## tetragonal TiAlN₂(110) [rock salt (100)]/hexagonal Hf(101̄1)
r²SCAN+rVV10 results
work of separation: 3.46 J/m²
shortest distance across: 2.15 Å
contact potential: -1.39 eV

## V₂W, thin (101̄0)-oriented layer, approx. thickness: 11 Å, orientation: {211} (parent cubic basis), substitution: Cr for outermost V
HISS+SOC results
work function: 4.3 eV

## Mg5Pd6Cu (Immm)
r²SCAN results
mean Bader basin volume (Mg): 5.4 Å³
mean Bader basin volume (Pd): 23.7 Å³
mean Bader basin volume (Cu): 12.9 Å³

## C₃H₈BrNPd (#14)
r²SCAN+rVV10 results
nearest neighbours (N–H): 1.02 Å
nearest neighbours (H–C): 1.08 Å
nearest neighbours (Pd–C): 2.10 Å
nearest neighbours (Pd–Br): 2.52 Å

## FeBi₂O₆ (#58)
PBEsol+DMFT results
largest lasting moment of a d shell in the paramagnet: 2.619 μB
largest instantaneous moment of a d shell: 2.947 μB

## Mo₂PtRh (#139)
PBEsol results
lowest optical phonon at the zone centre (negative if imaginary): 126.7 cm⁻¹
resistivity from phonons at 300 K (in the basal plane): 12.43 μΩ cm
resistivity from phonons at 300 K (along c): 16.94 μΩ cm
electron-phonon coupling constant λ: 0.551
electrons' mean free path at 300 K: 7.102 nm

## Al₃AsSb₂ (#119), uniaxial strain ε = +1.5% along [001]
r²SCAN results
volume: 27 Å³/atom

## Li₇AsN₄ (#137)
HSE06 results
calculated least direct gap: 4.10 eV
calculated band gap with spin-orbit coupling: 4.10 eV

## Ba₂LaTaO₆ (#12)
the RPA on formation and cohesion (on r²SCAN's orbitals) results
formation energy by the RPA: -3.35 eV per atom

## LaPdP (F-43m)
AM05 results
mean electron mass: 0.43 m_e

## PrSbO₄ (#14)
r²SCAN results
electrons per atom (filled shells, O 2p): 5.0
band centre from the valence band top (filled shells, O 2p): -1.82 eV

## β-TeO₃(011̄2)/cubic LiCl(100)
r²SCAN+rVV10 results
work of separation: 0.891 J/m²
shortest distance across: 1.95 Å
interface dipole: 1.30 eV

## Ti₂AuAl₃ (#194)
r²SCAN results
reflectance (450 nm): 48 %
reflectance (550 nm): 52 %
reflectance (633 nm): 54 %
reflectance (650 nm): 54 %

## MgHfF₆ (#148)
HSE06 results
bulk modulus: 72 GPa

## CaGe(BO3)2 (C2/c)
HSE06 results
calculated band gap: 6.5 eV

## Pd₄Zn₃Al (#139)
r²SCAN results
nearest neighbours (Pd–Al): 2.62 Å
nearest neighbours (Pd–Zn): 2.62 Å